{"compound": "AlInO3", "space_group": "Pnma, no. 62", "system": "start: r²SCAN", "method": "G₀W₀@r²SCAN", "lowest direct QP gap from one-shot GW starting from r2SCAN [eV]": 5.28, "minimum direct gap minus fundamental gap from G0W0 on top of r2SCAN [eV]": 0.00}
{"compound": "half-Heusler TiPtSn", "space_group": "F-43m", "system": "start: r²SCAN", "method": "G₀W₀@r²SCAN", "lowest direct QP gap from one-shot GW starting from r2SCAN [eV]": 1.72, "minimum direct gap minus fundamental gap from G0W0 on top of r2SCAN [eV]": 0.73}
{"compound": "Ti2Sc2O7", "space_group": "Fd-3m, no. 227", "system": "start: r²SCAN", "method": "G₀W₀@r²SCAN", "lowest direct QP gap from one-shot GW starting from r2SCAN [eV]": 4.19, "minimum direct gap minus fundamental gap from G0W0 on top of r2SCAN [eV]": 0.04}
{"compound": "Be2LiCsI6", "space_group": "P1, no. 1", "method": "G₀W₀@r²SCAN", "lowest direct QP gap from one-shot GW starting from r2SCAN [eV]": 6.36, "minimum direct gap minus fundamental gap from G0W0 on top of r2SCAN [eV]": 0.15}
{"compound": "orthorhombic perovskite ZrCaS3", "system": "start: r²SCAN", "method": "G₀W₀@r²SCAN", "lowest direct QP gap from one-shot GW starting from r2SCAN [eV]": 2.28, "minimum direct gap minus fundamental gap from G0W0 on top of r2SCAN [eV]": 0.00}
{"compound": "Hf2BiNaO6", "space_group": "Imm2, no. 44", "method": "G₀W₀@r²SCAN", "lowest direct QP gap from one-shot GW starting from r2SCAN [eV]": 5.06, "minimum direct gap minus fundamental gap from G0W0 on top of r2SCAN [eV]": 0.34}
{"compound": "K2O2", "space_group": "Cmce, no. 64", "system": "start: r²SCAN", "method": "G₀W₀@r²SCAN", "lowest direct QP gap from one-shot GW starting from r2SCAN [eV]": 5.56, "minimum direct gap minus fundamental gap from G0W0 on top of r2SCAN [eV]": 0.16}
{"compound": "Pa2N3F", "space_group": "P42/mcm", "system": "start: r²SCAN", "method": "G₀W₀@r²SCAN", "lowest direct QP gap from one-shot GW starting from r2SCAN [eV]": 2.91, "minimum direct gap minus fundamental gap from G0W0 on top of r2SCAN [eV]": 0.11}